Computed values

- Pd$_{4}$Se [P$\bar{4}$2$_{1}$c]: r²SCAN unit cell volume 158.7 Å³, number of formula units Z 2
- BaNb$_{2}$O$_{3}$ [I4/mmm]: r²SCAN unit cell volume (Z = 4) 371.0 Å³, volume per atom 15.46 Å³
- ordered Hf$_{0.5}$Zr$_{0.5}$N [P$\bar{6}$m2]: PET-OMat-S (machine-learned potential) unit cell volume 47.75 Å³, number of atoms in the cell 4, volume per atom 11.94 Å³
- SrMgSn$_{2}$Se$_{4}$ [Cmmm]: r²SCAN unit cell volume 422.5 Å³, number of formula units Z 2
- α-MoB$_{2}$: HSE unit cell volume (3 atoms) 25.82 Å³, volume per atom 8.607 Å³
- C$_{13}$H$_{8}$Br$_{2}$ClNO [P$\bar{1}$]: r2SCAN+rVV10 unit cell volume (Z = 2) 617.2 Å³
- Cr2O3F [Amm2]: PBE+U unit cell volume 381.6 Å³, number of formula units Z 6
- BaPdO3 [C2/m]: MACE-MPA-0+D3(BJ) (machine-learned potential) unit cell volume (Z = 4) 301.7 Å³